VHfF6 [Fm-3m] / GW (G0W0 from r²SCAN) / calculated least direct gap: 4.88 eV / calculated band gap with spin-orbit coupling: 4.82 eV / quasiparticle weight at valence top: 0.71 / quasiparticle weight at conduction bottom: 0.87